Pd₃Ge₂ (P3̄m1, trigonal) / optB88-vdW / unit cell volume 84.96 Å³ / number of atoms in the cell 5
Ba₂Sr(PO₄)₂ (R3̄m, rhombohedral) / r²SCAN+rVV10 / unit cell volume (hexagonal axes, Z = 3) 544.4 Å³